Calculated properties

## amorphous silicon strontium boron aluminum oxide (Sr/(Si+Sr+B+Al) = 0.17, B/(Si+Sr+B+Al) = 0.15, Al/(Si+Sr+B+Al) = 0.1)
r²SCAN+rVV10 results
remark: a learned potential made the glass
average bond length: 1.871 Å
energy of formation ΔEf: -3.012 eV/atom

## a-SiCaBON (24.7 at.% Si, 10.9 at.% Ca, 6.3 at.% B, 35.5 at.% O and 22.7 at.% N)
r²SCAN+rVV10 results
remark: a learned potential made the glass
average bond length: 1.937 Å
energy of formation ΔEf: -2.269 eV/atom